Formula  Symmetry  Method  Remark  Result
Ti₁₂In₂TlSn  #187  r²SCAN  -  cell volume V (16 atoms) 287.4 Å³
CuSiO₃  #44  PBEsol  -  cell volume V (20 atoms) 172.5 Å³; volume per atom 8.626 Å³
HfRuPtSi₂  #119  PBE  -  cell volume V (Z = 2) 156.4 Å³
ordered Ge₀.₇₅Si₀.₂₅  #160  GFN1-xTB (tight binding)  -  cell volume V (hexagonal axes, 12 atoms) 284.9 Å³; volume per atom 23.74 Å³
Ge₄Te₃S  #160  r2SCAN+rVV10  -  cell volume V (hexagonal axes) 625.0 Å³; number of formula units Z 3; volume per atom 26.04 Å³
CGeSi₃  #44  SOGGA  -  cell volume V (Z = 4) 313.0 Å³; volume per atom 15.65 Å³
La₃Pt₂NiSn₃  #189  r²SCAN  -  cell volume V (Z = 1) 210.5 Å³
Rb₄TiO₄  #2  r2SCANh  -  cell volume V (Z = 2) 383.6 Å³
H₂MnOCl₂  #62  PBEsol  -  cell volume V (Z = 4) 368.4 Å³; volume per atom 15.35 Å³
Cu3Au-type Cu₃Pt  -  LDA  -  cell volume V (4 atoms) 47.68 Å³
CdHgZn₂S₄  #156  MACE-MPA-0 (machine-learned potential)  -  cell volume V 186.5 Å³; number of formula units Z 1
TaMoO4  Cmmm  r²SCAN  -  cell volume V (Z = 2) 136.8 Å³
Ba₃Lu₂S₆  #139  PBEsol  -  cell volume V (22 atoms) 620.6 Å³
In₂GeSe  #122  r²SCAN  -  cell volume V (Z = 4) 473.9 Å³
NiGaO₃  #74  r2SCAN+U  -  cell volume V (80 atoms) 808.0 Å³
CsRb₂KH₄  #65  LDA  -  cell volume V 386.9 Å³; number of atoms in the cell 16; volume per atom 24.18 Å³
neodymium orthoferrite (NdFeO₃)  -  vdW-DF2  -  cell volume V 256.2 Å³; number of atoms in the cell 20
Mo₃Be  #223  r²SCAN  -  cell volume V 112.2 Å³; number of atoms in the cell 8; volume per atom 14.02 Å³
Sn₂OF₅  #12  r2SCAN+rVV10  -  cell volume V 448.6 Å³; number of atoms in the cell 32; volume per atom 14.02 Å³
Rb2CrF6  Fm-3m  PBEsol  -  cell volume V 607.4 Å³; number of atoms in the cell 36; volume per atom 16.87 Å³
ScAgP2Se6  P-31c  rVV10  -  cell volume V 497.9 Å³; number of atoms in the cell 20
CsBaBi  #129  optB88-vdW  -  cell volume V 337.3 Å³; number of atoms in the cell 6; volume per atom 56.21 Å³
Zr₂N₂ClBr  #160  SevenNet-l3i5+D3(BJ) (machine-learned potential)  -  cell volume V (hexagonal axes) 324.6 Å³; number of formula units Z 3
SnBeS₂  #8  PBE+D3(BJ)  -  cell volume V 157.4 Å³; number of formula units Z 2
MgNiPtZn  #216  LDA  -  cell volume V (Z = 4) 209.2 Å³; volume per atom 13.07 Å³
Li₇Ir₃Ga₂  #164  r²SCAN  -  cell volume V 158.0 Å³; number of formula units Z 1; volume per atom 13.17 Å³
TaW₂Mo  #12  r²SCAN  -  cell volume V 391.0 Å³; number of formula units Z 6
Ag₃Cu₂  #164  PBEsol  doubtful  cell volume V (5 atoms) 80.05 Å³
CaScAu₂Ga₂  #164  vdW-DF3-opt1  -  cell volume V 117.6 Å³; number of formula units Z 1
MgAg4Al2  R-3m  PET-OMat-S (machine-learned potential)  -  cell volume V (hexagonal axes, Z = 3) 384.2 Å³
Li2Mn2Al2O7  P-31c  PBE+U  -  cell volume V 353.3 Å³; number of atoms in the cell 26; volume per atom 13.59 Å³
PtPd3Si4  P4mm  PBEsol  -  cell volume V (Z = 1) 113.7 Å³; volume per atom 14.22 Å³